Within r²SCAN+D4, Na3Sn2ClF6 (R-3c) is found to have a volume of the conventional unit cell (hexagonal axes) of 1200 Å³ and a number of formula units Z of 6.
Within SOGGA11, D019 Ti3In is found to have a volume of the conventional unit cell (Z = 2) of 152.4 Å³ and a volume per atom of 19.05 Å³.
Within r2SCAN, As2 Zr1 (Pnnm, orthorhombic) is found to have a conventional cell volume of 474.2 Å³ and a number of atoms in the cell of 24.
Ag2 O2 Pb1 (C2/c, monoclinic) was studied in MACE-MPA-0 (machine-learned potential), where its volume of the conventional unit cell (Z = 4) equals 375.3 Å³.
Within r2SCAN, Al1 Ru3 W4 (Pmmm, orthorhombic) is found to have a cell volume of 120.0 Å³ and a number of formula units Z of 1.
Within LDA, As2 Zn1 (I4_122, tetragonal) is found to have a volume of the conventional unit cell of 243.4 Å³, a number of atoms in the cell of 12 and a volume per atom of 20.28 Å³.
Within r2SCAN, Mg5 Sc2 Zr1 (I4/mmm, tetragonal) is found to have a unit cell volume of 360.2 Å³ and a number of atoms in the cell of 16.
Within PBEsol, La1 Sb2 Sc2 Y1 (Imma, orthorhombic) is found to have a conventional cell volume (Z = 4) of 628.8 Å³.
Within PET-OMAD-S (machine-learned potential), Ba3 Nb4 Pb3 S16 (C2/m, monoclinic) is found to have a unit cell volume (52 atoms) of 1405 Å³.
fluorite-type PtGa2 was studied in PBEsol, where its volume of the conventional unit cell equals 208.6 Å³ and its number of atoms in the cell equals 12.
Within HSE06, Ca5 O15 Sb4 (P-3c1, trigonal) is found to have a unit cell volume of 592.8 Å³, a number of formula units Z of 2 and a volume per atom of 12.35 Å³.
O4 Pt1 Sn1 (Fdd2, orthorhombic) was studied in PBEsol, where its unit cell volume equals 551.6 Å³, its number of formula units Z equals 8 and its volume per atom equals 11.49 Å³.
Within r2SCAN, Hf2 O8 Si1 W1 (R3m, rhombohedral) is found to have a unit cell volume (hexagonal axes, 36 atoms) of 916.0 Å³.
Ca3 N2 (P-3m1, trigonal) was studied in PBEsol, where its unit cell volume (Z = 1) equals 84.28 Å³ and its volume per atom equals 16.86 Å³.
Within r2SCAN, Ir6 Mn1 Nb1 (P-6m2, hexagonal) is found to have a unit cell volume of 115.5 Å³, a number of atoms in the cell of 8 and a volume per atom of 14.44 Å³.
Within PET-OMat-S (machine-learned potential), C1 Si1 Ti2 (R-3m, rhombohedral) is found to have a unit cell volume (hexagonal axes, 12 atoms) of 157.2 Å³.
Cd1 F8 O2 V2 (P-1, triclinic) was studied in r²SCAN+rVV10, where its cell volume (13 atoms) equals 162.8 Å³ and its volume per atom equals 12.52 Å³.
C15 TmPt2 was studied in HSE06, where its unit cell volume (Z = 8) equals 436.1 Å³.
Zn2Al3 (Immm) was studied in PET-MAD-S 1.6 (machine-learned potential), where its volume of the conventional unit cell equals 155.6 Å³ and its number of formula units Z equals 2.
ZrPdGe (P-6m2) was studied in WC, where its unit cell volume equals 50.57 Å³ and its number of atoms in the cell equals 3.
Within PBE0, Mg8Sc15CrO32 (R-3m) is found to have a unit-cell volume (hexagonal axes) of 1984 Å³ and a number of formula units Z of 3.
Within revPBE, Ba2 Eu1 O6 Sb1 (Fm-3m, cubic) is found to have a unit-cell volume (40 atoms) of 648.0 Å³.
Within MACE-MPA-0 (machine-learned potential), Ge1 Mn1 Te4 Tl2 (I-42m, tetragonal) is found to have a unit-cell volume of 527.5 Å³, a number of atoms in the cell of 16 and a volume per atom of 32.97 Å³.
Within revTPSS, MgAuCuGa (F-43m) is found to have a volume of the conventional unit cell of 243.5 Å³, a number of formula units Z of 4 and a volume per atom of 15.22 Å³.
Within r2SCAN, Ga1 Sn3 Te4 Zr4 (P-42m, tetragonal) is found to have a cell volume V of 285.8 Å³ and a number of atoms in the cell of 12.
Within PBEsol, InCu3O2 (R-3m) is found to have a unit-cell volume (hexagonal axes, Z = 3) of 277.0 Å³.
HgS (P63/mmc) was studied in r²SCAN+D3(BJ), where its volume of the conventional unit cell equals 85.24 Å³ and its number of formula units Z equals 2.
Within HSE06, SrZn2F6 (P-31m) is found to have a cell volume V of 129.3 Å³, a number of formula units Z of 1 and a volume per atom of 14.37 Å³.
Ag2 Cd1 Ga2 S8 Zn3 (P1, triclinic) was studied in r2SCAN, where its unit cell volume (16 atoms) equals 339.5 Å³.
Within r2SCAN, Ge1 Rh2 Zn1 (Fm-3m, cubic) is found to have a cell volume of 215.4 Å³, a number of formula units Z of 4 and a volume per atom of 13.46 Å³.
Within r2SCAN, Cu2 Ga2 S1 Se3 (C2, monoclinic) is found to have a cell volume of 335.4 Å³, a number of atoms in the cell of 16 and a volume per atom of 20.96 Å³.
CsNa2Au3S3 (Pmma) was studied in PBEsol, where its cell volume equals 473.4 Å³ and its number of atoms in the cell equals 18.